First-principles data

Compound & Symmetry & Method & Result \\
\hline
As3 B2 Ga2 Sb1 & Cm, monoclinic & PET-OMAD-S (machine-learned potential) & unit cell volume (Z = 2) 301.1 Å³ \\
K2LaYTe4 & P2/m & DFT (LDA) & volume of the unit cell 274.2 Å³; number of atoms in the cell 8; volume per atom 34.27 Å³ \\
As2S3 & P21/c & PBE+D3(BJ) & unit cell volume 439.1 Å³; number of formula units Z 4 \\
alpha-AgVO3 & C2/c & DFT-r2SCAN & cell volume V (Z = 8) 577.1 Å³ \\
C64 Hg1 O64 Ru15 & C2/m, monoclinic & r2SCAN+rVV10 & volume of the conventional unit cell (Z = 2) 4481 Å³; volume per atom 15.56 Å³ \\
Hf1 Mg2 O6 P1 & R3, rhombohedral & SevenNet-0 (machine-learned potential) & unit-cell volume (hexagonal axes) 354.4 Å³; number of formula units Z 3 \\
Nb1 O4 Ti1 & Cmmm, orthorhombic & SevenNet-0 (machine-learned potential) & unit cell volume 137.8 Å³; number of atoms in the cell 12; volume per atom 11.48 Å³ \\
antifluorite rubidium telluride & - & DFT-r2SCAN & volume of the unit cell 626.9 Å³; number of formula units Z 4; volume per atom 52.24 Å³ \\
Co1 La9 & P$\bar{3}$m1, trigonal & DFT-r2SCAN & unit-cell volume (20 atoms) 730.2 Å³; volume per atom 36.51 Å³ \\
Cu2 Ru1 Sc4 Zn1 & R$\bar{3}$m, rhombohedral & DFT-PBEsol & conventional cell volume (hexagonal axes) 401.5 Å³; number of formula units Z 3 \\
Hg3 S2 Te1 & P3m1, trigonal & Stillinger-Weber (force field) & conventional cell volume (6 atoms) 165.5 Å³; volume per atom 27.59 Å³ \\
Au2 Sb1 & P6$_{3}$/mmc, hexagonal & DFT-PBEsol & unit cell volume 127.5 Å³; number of formula units Z 2; volume per atom 21.26 Å³ \\
B1 N2 Sc1 & R3m, rhombohedral & PET-MAD-S 1.6 (machine-learned potential) & cell volume V (hexagonal axes, 12 atoms) 121.0 Å³; volume per atom 10.09 Å³ \\
ordered HgSe$_{0.5}$Te$_{0.5}$ & I$\bar{4}$2m, tetragonal & DFT-PBEsol & conventional cell volume 1014 Å³; number of atoms in the cell 32 \\
Cd1 Ga2 O6 Si1 & P$\bar{3}$m1, trigonal & rVV10 & volume of the unit cell (10 atoms) 116.9 Å³ \\
C2 Ta1 W1 & Pmm2, orthorhombic & MACE-MPA-0 (machine-learned potential) & unit cell volume (Z = 1) 43.30 Å³ \\